DFT results

Lu3FeO6 (#38) was studied in r²SCAN, where its cell volume V equals 245.0 Å³ and its number of formula units Z equals 2.